{"compound": "PrCuAl3", "space_group": "I4mm", "method": "r²SCAN", "unit cell volume (10 atoms) [Å³]": 191.0}
{"compound": "KTe", "space_group": "P-62m", "method": "r2SCAN+rVV10", "unit cell volume (12 atoms) [Å³]": 502.2}
{"compound": "tetragonal Ni₃Fe", "space_group": "I4/mmm, no. 139", "method": "PBEsol", "volume of the conventional unit cell (8 atoms) [Å³]": 84.76}
{"compound": "rhombohedral Ta₁₆W₁₆O₈₇Te", "space_group": "R3m, no. 160", "method": "r2SCAN+rVV10", "conventional cell volume (hexagonal axes) [Å³]": 5627, "number of atoms in the cell": 360}
{"compound": "1T-hafnium(IV) selenide", "method": "rev-vdW-DF2", "volume of the unit cell [Å³]": 74.52, "number of formula units Z": 1, "volume per atom [Å³]": 24.84}
{"compound": "Ge4Si", "space_group": "C2/m", "method": "PET-OMAD-S (machine-learned potential)", "cell volume (20 atoms) [Å³]": 442.5}
{"compound": "rhombohedral Ta₅Nb₂Co₆", "space_group": "R3̄m, no. 166", "method": "r²SCAN", "unit cell volume (hexagonal axes, 39 atoms) [Å³]": 548.5, "volume per atom [Å³]": 14.07}
{"compound": "tetragonal SiS2", "space_group": "I-42d", "method": "PBE", "cell volume V [Å³]": 278.2, "number of atoms in the cell": 12}
{"compound": "SrCa2AsCl3", "space_group": "P4/mmm", "method": "r2SCAN+rVV10", "volume of the unit cell [Å³]": 199.4, "number of formula units Z": 1, "volume per atom [Å³]": 28.49}
{"compound": "tetragonal Pt₂Au", "space_group": "I4/mmm, no. 139", "method": "PET-MAD-S 1.6 (machine-learned potential)", "volume of the unit cell (Z = 2) [Å³]": 96.67}
{"compound": "triclinic BiSc₃Nb₄(PO₄)₈(SO₄)₄", "space_group": "P1, no. 1", "method": "r2SCANh", "unit-cell volume [Å³]": 988.0, "number of formula units Z": 1, "volume per atom [Å³]": 14.53}
{"compound": "monoclinic Ba₄RhAsCl₂", "space_group": "P2/m, no. 10", "method": "r²SCAN", "cell volume V (Z = 1) [Å³]": 280.4}
{"compound": "trigonal CuSnF₆", "space_group": "P3̄1c, no. 163", "method": "r²SCAN", "cell volume (Z = 2) [Å³]": 203.6}
{"compound": "Heusler ScCu₂In", "space_group": "Fm3̄m, no. 225", "method": "r2SCAN+rVV10", "conventional cell volume [Å³]": 254.2, "number of atoms in the cell": 16}
{"compound": "hexagonal NaLuTe₂", "space_group": "P6̄m2, no. 187", "method": "PBEsol", "volume of the unit cell [Å³]": 469.3, "number of formula units Z": 4, "volume per atom [Å³]": 29.33}
{"compound": "Cu3Au-type MnPt₃", "method": "MS2", "volume of the unit cell (4 atoms) [Å³]": 58.04, "volume per atom [Å³]": 14.51}
{"compound": "ZrPb2", "space_group": "Fddd", "method": "PBEsol", "volume of the conventional unit cell [Å³]": 1264, "number of formula units Z": 16}
{"compound": "tetragonal Li₂AgAsSe₄", "space_group": "I4̄2m, no. 121", "method": "r²SCAN", "cell volume (16 atoms) [Å³]": 388.0, "volume per atom [Å³]": 24.25}
{"compound": "orthorhombic Sr₃PbH₂", "space_group": "Cmcm, no. 63", "method": "PBEsol", "unit cell volume (Z = 4) [Å³]": 637.1}
{"compound": "orthorhombic chromic sulfide", "space_group": "Pnma, no. 62", "method": "r2SCAN+rVV10", "volume of the unit cell (20 atoms) [Å³]": 355.0, "volume per atom [Å³]": 17.75}
{"compound": "tetragonal Co₂Ni₂GeSi", "space_group": "P4mm, no. 99", "method": "HSE06", "remark": "doubtful", "volume of the unit cell (6 atoms) [Å³]": 72.97}
{"compound": "Y2MnFeO6", "space_group": "P21/c", "method": "r²SCAN", "cell volume V (Z = 2) [Å³]": 224.6}
{"compound": "cubic NbTa₂", "space_group": "Fd3̄m, no. 227", "method": "rMS-RPBEl", "unit cell volume (24 atoms) [Å³]": 447.6}
{"compound": "orthorhombic YNbO₃", "space_group": "Pnma, no. 62", "method": "r²SCAN", "volume of the unit cell (40 atoms) [Å³]": 510.8}
{"compound": "cubic BaAl₂", "space_group": "Fd3̄m, no. 227", "method": "MACE-MPA-0 (machine-learned potential)", "unit cell volume [Å³]": 620.6, "number of formula units Z": 8}
{"compound": "211 MAX phase Ti₂AlC", "method": "r²SCAN", "cell volume V [Å³]": 110.8, "number of atoms in the cell": 8}
{"compound": "W3MoSe6Te2", "space_group": "P3m1", "method": "MACE-MPA-0+D3(BJ) (machine-learned potential)", "unit cell volume [Å³]": 258.5, "number of formula units Z": 1}
{"compound": "orthorhombic Na₂AgCdCl₅", "space_group": "Cmc2₁, no. 36", "method": "r2SCAN+rVV10", "unit cell volume [Å³]": 851.8, "number of formula units Z": 4, "volume per atom [Å³]": 23.66}
{"compound": "rhombohedral Tl₃MnIn₃I₈", "space_group": "R3̄m, no. 166", "method": "r2SCAN+U+rVV10", "unit cell volume (hexagonal axes) [Å³]": 1935, "number of formula units Z": 3}
{"compound": "Mg2Ge", "space_group": "Pnma", "method": "r²SCAN", "cell volume V [Å³]": 238.0, "number of formula units Z": 4, "volume per atom [Å³]": 19.83}
{"compound": "TiNi2Al3", "space_group": "P4/mmm", "method": "MS2", "cell volume (6 atoms) [Å³]": 78.44, "volume per atom [Å³]": 13.07}
{"compound": "trigonal NaLi₂ScP₂", "space_group": "P3̄m1, no. 164", "method": "r²SCAN", "volume of the conventional unit cell (Z = 1) [Å³]": 100.5}